We ran HSE06 on Ag2BeGeS4 [I-4] and found that its net magnetization is 0.00 Bohr magnetons per atom. When Ba2PtO3 [Immm] is calculated with r2SCAN + SOC (remark: The undoped crystal's own electrons and holes change the coefficient by 10 μV/K or more up to 10¹⁸ per cm³ at 300 K, up to 10²⁰ at 600 K and up to 10²⁰ at 900 K, and the second set's often at heavier doping and lower temperature too. Those values, of which some even have their sign reversed, hang on the gap, and on giving electrons and holes the same relaxation time. r2SCAN usually makes a gap too narrow. HSE06 gives these bands a gap of 1.71 eV), the thermopower S (undoped, a direction, 300 K) is 479 uV/K, the thermopower S (undoped, a direction, 600 K) is 203 uV/K, the thermopower S (undoped, a direction, 900 K) is 115 uV/K, the Seebeck coefficient Sb of the undoped material at room temperature is -510 uV/K, the Seebeck coefficient Sb of the undoped material at 600 K is -314 uV/K and the Seebeck coefficient Sb of the undoped material at 900 K is -240 uV/K. We ran LAK on Sn3Si2Ge4C3 [Cm] (remark: doubtful: it includes the strain energy of another functional's geometry) and found that its formation enthalpy is 0.43 eV per atom. We ran r²SCAN on the (210) surface of Sr6SnO8 [Fm-3m] and found that its surface energy is 0.99 J/m^2. When Cs2MgZnF6 [R-3m] is calculated with r²SCAN, the mean atoms-in-molecules (AIM) charge on Cs is 0.92 e, the mean atoms-in-molecules (AIM) charge on Mg is 1.79 e, the mean atoms-in-molecules (AIM) charge on Zn is 1.49 e and the mean atoms-in-molecules (AIM) charge on F is -0.85 e. We ran GW (G₀W₀@r2SCAN) on C14H12F4I2N2 [P2_1/c] and found that its calculated direct gap Eg,dir is 5.911 eV. We ran r²SCAN on Li2CdUS4 [P2/m] and found that its m(U) is 1.90 Bohr magnetons. We ran r²SCAN on MgAgSn [I4/mmm] and found that its optical dielectric constant (real part, 633 nm) is -26 and its imaginary part of the dielectric function at 633 nm is 11.